{"compound": "Gd₂Mo₄O₁₅", "space_group": "P2₁/c, #14", "method": "r²SCAN+U", "remark": "the magnetic order is undecided", "net magnetic moment [μB/formula unit]": 14.00}
{"compound": "HgCd₄Te₅", "space_group": "R3m, #160", "method": "HSE06", "net magnetic moment [μB/formula unit]": 0.00}
{"compound": "Mg₂ZnP₂", "space_group": "P2₁/c, #14", "method": "HSEsol", "net magnetic moment [μB/formula unit]": 0.00}
{"compound": "KBiO₃", "space_group": "Cmcm, #63", "method": "HSE06", "net magnetic moment [μB/formula unit]": 0.00}